We ran DFT-r2SCAN on Sc2HfNiIr2Al3 (#38) and found that its unscreened plasma energy of free electrons is 4.19 eV, its least unscreened plasma energy over polarisations is 2.52 eV, its lowest plasmon is 16.37 eV, its sunlight absorbed by an opaque piece is 40 %, its daylight through a 10 nm film is 22 % and its width of hyperbolic range is 0.00 eV. When intermetallic PdPtAgAl (#99) is calculated with DFT-r2SCAN, the unscreened plasma energy of free electrons is 6.97 eV, the least unscreened plasma energy over polarisations is 6.55 eV, the plasmonic quality −ε1/ε2 at 633 nm is 0.78, the sunlight absorbed by an opaque piece is 32 %, the daylight through a 10 nm film is 35 % and the width of hyperbolic range is 0.00 eV. We ran DFT-r2SCAN on intermetallic La6Pt5Au (#12) and found that its unscreened plasma energy of free electrons is 4.44 eV, its least unscreened plasma energy over polarisations is 4.39 eV, its lowest plasmon is 2.52 eV, its width of clear window above plasmon is 0.00 eV, its plasmonic quality −ε1/ε2 at 633 nm is 1.1 and its sunlight absorbed by an opaque piece is 40 %. We ran DFT-r2SCAN on intermetallic RhAg2Zn5 (#139) and found that its unscreened plasma energy of free electrons is 6.50 eV, its least unscreened plasma energy over polarisations is 4.99 eV, its lowest plasmon is 12.19 eV, its plasmonic quality −ε1/ε2 at 633 nm is 0.65, its sunlight absorbed by an opaque piece is 32 % and its daylight through a 10 nm film is 32 %. When TiPt2Zn2Ga (Pmc21) is calculated with DFT-r2SCAN, the unscreened plasma energy of free electrons is 2.95 eV, the least unscreened plasma energy over polarisations is 1.68 eV, the lowest plasmon is 14.76 eV, the sunlight absorbed by an opaque piece is 43 %, the daylight through a 10 nm film is 20 % and the width of hyperbolic range is 0.00 eV. We ran DFT-r2SCAN on palladium boride (Pd3B) (#62) and found that its unscreened plasma energy of free electrons is 4.53 eV, its least unscreened plasma energy over polarisations is 3.67 eV, its plasmonic quality −ε1/ε2 at 633 nm is 0.41, its sunlight absorbed by an opaque piece is 36 %, its daylight through a 10 nm film is 26 % and its width of hyperbolic range is 0.00 eV. We ran DFT-r2SCAN on Mo6RuGa (Pm-3) and found that its unscreened plasma energy of free electrons is 3.63 eV, its sunlight absorbed by an opaque piece is 33 %, its daylight through a 10 nm film is 9 % and its mean interband ε2 from 800 to 2500 nm is 64. We ran DFT-r2SCAN on ordered Hf0.75Ti0.25Fe (#123) and found that its unscreened plasma energy of free electrons is 3.10 eV, its least unscreened plasma energy over polarisations is 2.64 eV, its lowest plasmon is 16.12 eV, its sunlight absorbed by an opaque piece is 46 %, its daylight through a 10 nm film is 18 % and its width of hyperbolic range is 0.00 eV. When DyNiSi2 (Cmcm) is calculated with DFT-r2SCAN, the unscreened plasma energy of free electrons is 4.85 eV, the least unscreened plasma energy over polarisations is 3.94 eV, the lowest plasmon is 17.22 eV, the sunlight absorbed by an opaque piece is 46 %, the daylight through a 10 nm film is 27 % and the width of hyperbolic range is 0.00 eV. When intermetallic Au2PdAl (#69) is calculated with DFT-r2SCAN, the unscreened plasma energy of free electrons is 5.62 eV, the least unscreened plasma energy over polarisations is 4.99 eV, the plasmonic quality −ε1/ε2 at 633 nm is 0.60, the sunlight absorbed by an opaque piece is 34 %, the daylight through a 10 nm film is 29 % and the width of hyperbolic range is 0.00 eV. When intermetallic Hf3Nb2Sn3 (#193) is calculated with DFT-r2SCAN, the unscreened plasma energy of free electrons is 2.50 eV, the least unscreened plasma energy over polarisations is 2.03 eV, the lowest plasmon is 17.04 eV, the sunlight absorbed by an opaque piece is 47 %, the daylight through a 10 nm film is 23 % and the width of hyperbolic range is 0.00 eV. We ran r2SCAN+rVV10 on intermetallic Sr2Pd3AuBi4 (#115) and found that its unscreened plasma energy of free electrons is 4.00 eV, its least unscreened plasma energy over polarisations is 3.15 eV, its lowest plasmon is 10.94 eV, its plasmonic quality −ε1/ε2 at 633 nm is 0.36, its sunlight absorbed by an opaque piece is 42 % and its daylight through a 10 nm film is 42 %.